Simulation summary

Q: What does r²SCAN give for Nb4PtC2 [No. 63]?
A: The absorption of a small sphere in water (400 to 700 nm) is 14 μm²/μm³ and the absorption of a small sphere in water (700 to 1350 nm) is 3.9 μm²/μm³.

Q: What does r²SCAN give for WRh3Ir2 [Pmmn]?
A: The energy of formation is -0.19 eV per atom.

Q: What does r²SCAN give for BaCr2S4 [No. 59]?
A: The net moment is 0.00 μB per atom.

Task: estimate the r2SCAN+rVV10 result for Cu2ZnMnTe4 [No. 121].
Answer: mean phonon frequency (Cu) 138 cm-1, mean phonon frequency (Zn) 134 cm-1, mean phonon frequency (Mn) 170 cm-1 and mean phonon frequency (Te) 106 cm-1

Q: What does r2SCAN+rVV10 give for Ba6As2N [No. 14]?
A: The field gradient Vzz (As) is 3.98 ×10²¹ V/m², the field gradient's asymmetry (As) is 0.97, the quadrupole coupling size (As) is 29.9 MHz, the highest NQR line (As) is 17.2 MHz, the field gradient Vzz (N) is -1.11 ×10²¹ V/m² and the field gradient's asymmetry (N) is 0.96.

Q: What does r2SCAN+rVV10 give for C16H12CdN6O4 [No. 15]?
A: The volume is 9.8 Å³ per atom.

Task: estimate the r2SCAN+rVV10 result for ordered Ba0.2Ca0.8Te [No. 12] (at a temperature of 600 K).
Answer: median free path (heat carriers) 18 nm, median speed (heat carriers) 1.9 km/s and median lifetime (heat carriers) 8.5 ps

Task: estimate the r2SCAN+U result for CaV4O8 [No. 12].
Answer: hole mass (along a) 0.99 m_e, hole mass (along b) 3.2 m_e and hole mass (normal to the ab plane) 19 m_e

Q: What does r²SCAN give for K2LuGaO4 [P2/m] (on the lattice of K2LuInO4)?
A: The mean distance to the nearest neighbour is 2.309 Å and the mean distance from the Ga site to its 6 nearest neighbours is 2.150 Å.

Task: estimate the r2SCAN+U and HSE06 result for NiP4O11 [No. 2].
Answer: electronic permittivity 2.56, ionic permittivity 2.53, refractive index 1.60, birefringence 0.016, reflectance below the gap 0.053 and electronic polarisability 16.0 Å³ per formula unit

Task: estimate the r²SCAN result for BaPd3Rh4O12 [No. 204].
Answer: magnetisation 0.11 T and spin polarisation at Fermi level -71 %

Q: What does r2SCAN+rVV10 give for K4La6OsI14 [P4/mnc]?
A: The energy above hull is 8 meV/atom, the cohesive energy is 3.89 eV/atom, the density is 4.55 g/cm³ and the formation energy with spin-orbit coupling is -1.554 eV/atom.

Task: estimate the r2SCAN+rVV10 result for YAuSb [No. 156].
Answer: states at the Fermi level 0.44 per eV per atom

Q: What does r2SCAN with HSE06 band edges give for an oxygen self-interstitial in ilmenite-type CaSnO3 (remark: further charges may be stable)?
A: The zero phonon line (hole capture at charge -1) is 3.23 eV, the relaxation energy (hole capture at charge -1) is 2.23 eV, the emission peak if radiative (hole capture at charge -1) is 1.00 eV and the emission width at 300 K (hole capture at charge -1) is 0.84 eV.

Task: estimate the r²SCAN result for Co3Pd5 [Cmmm].
Answer: net moment 0.96 μB per atom

Q: What does r2SCAN+rVV10 give for AuGa5Te8 [C2]?
A: The elastic constant (C46) is -0.2 GPa.

Task: estimate the r2SCAN+U result for Ag2NiInF8 [No. 10] (remark: without LO-TO splitting).
Answer: top optical phonon 481 cm⁻¹

Task: estimate the r2SCAN + SOC result for Sr2YAsO6 [No. 225].
Answer: valence split off energy 0.018 eV, valence spin splitting 0.00 meV, valence spin splitting coefficient α 0.00 eV Å, conduction spin splitting 0.00 meV and conduction spin splitting coefficient α 0.00 eV Å

Task: estimate the r²SCAN result for amorphous Ge58Si42 oxide (remark: a learned potential made the glass).
Answer: static dielectric constant 4.783

Q: What does r2SCAN+rVV10 with HSE06 band edges give for a carbon-on-antimony substitution in HgGa4Sb4Te [No. 160] (3a (0, 0, 0.85), allowed μi giving the lowest defect ΔHf)?
A: The formation energy with Fermi level at valence band top (charge 0) is 2.85 eV and the formation energy with Fermi level at valence band top (charge -1) is 2.87 eV.

Task: estimate the r²SCAN result for Cu2SiS3 [No. 36].
Answer: rms displacement at 298 K (S, a) 0.087 Å, rms displacement at 298 K (S, b) 0.087 Å and rms displacement at 298 K (S, c) 0.086 Å

Q: What does r2SCAN+rVV10 give for the HfIr3(100)/InAs(100) interface (remark: this method failed a lab check: work of separation)?
A: The work of separation is 3.51 J/m².

Task: estimate the r2SCAN+U+rVV10 shifted to the HSE06 gap result for MnFeCl4 [No. 12].
Answer: onset of direct absorption at 1 per μm 3.82 eV, computed onset above band gap 0.57 eV, onset of direct absorption at 10 per μm 5.66 eV, direct absorption at 589 nm 0.00 per μm and efficiency of an ideal solar cell 0.5 μm thick by direct absorption 0.5 %

Q: What does r²SCAN give for Ti4ZnGeC2 [No. 187]?
A: The quadrupole coupling size (Ge) is 105 MHz, the highest NQR line (Ge) is 17.5 MHz, the field gradient Vzz (C) is 0.17 ×10²¹ V/m² and the field gradient's asymmetry (C) is 0.00.